First-principles data

Q: What does PBEsol give for BaInSb in Pnma?
A: The Hill-averaged shear modulus GH is 15.15 GPa, the Hill Young's modulus EH is 38.94 GPa, the ν_VRH is 0.285, the aggregate compressional wave velocity VP is 2.932 km s⁻¹, the speed of sound (shear waves, polycrystal) is 1.607 km s⁻¹ and the Debye characteristic temperature from elastic data is 162.7 K.

Q: What does r2SCAN give for Sr2Zn3As2O2 in I4/mmm, no. 139?
A: The O 2p electron count per atom (filled states) is 5.4 and the DOS-weighted average of E − E_VBM over occupied O 2p states is -3.17 eV.

Task: estimate the PBEsol result for ZrPt7 in Fm-3m, no. 225.
Answer: softest optical mode frequency at q = 0 (negative if unstable) 79.64 cm-1, total EPC strength λ 0.321 and electronic MFP λe (T = 300 K) 6.133 nm

Q: What does r2SCAN+rVV10 give for Tl3TeS3 in C2/m, no. 12?
A: The ħω_p is 0.45 eV, the Fermi velocity vF (rms) is 1.77 ×10⁵ m/s, the ρλ is 455 ×10⁻¹⁶ Ω m², the ħω_p,min is 0.26 eV, the maximum plasma frequency is 0.57 eV and the best-axis ρλ is 311 ×10⁻¹⁶ Ω m².

Q: What does r2SCAN give for Zr6AuSn in Pm-3, no. 200?
A: The density of states at the Fermi level with spin-orbit coupling is 0.42 per eV per atom.

Task: estimate the r2SCAN result for Pd2OF2 in P1, no. 1.
Answer: distance between the nearest palladium and oxygen atoms 1.94 Å and distance between the nearest palladium and fluorine atoms 1.95 Å

Task: estimate the r2SCAN result for CaAgAuAl2 in Imm2, no. 44.
Answer: spectral width of the indefinite-permittivity range 0.00 eV and mean imaginary dielectric constant ε₂ due to interband transitions at wavelengths of 800 to 2500 nm 25

Q: What does HSE06 give for FeAlW2O8 in P-1, no. 2?
A: The calculated band gap is 1.16 eV.

Task: estimate the vdW-DF3-opt1 result for Sr2PtH4 in I4/mmm (-1% biaxial strain in the (001) plane).
Answer: softest optical mode frequency at q = 0 (negative if unstable) 90.10 cm-1

Q: What does r2SCAN give for the (001) surface of Ge7Si25 in P1 (ending in 4 Si over 4 Si, 4 Si and Ge2Si2)?
A: The WF is 5.16 eV.

Q: What does r2SCAN+D3(BJ) give for Sc2BiSbTe6 in Cm, no. 8?
A: The calculated band gap is 0.79 eV.

Task: estimate the r2SCAN with HSE06 band edges result for an Al-on-C substitution (Al_C) in 24R-silicon carbide (lattice site 3a (0 0 0.24), growth environment most favourable for its incorporation) (remark: further charges may be stable).
Answer: formation energy for EF in the middle of the band gap 7.18 eV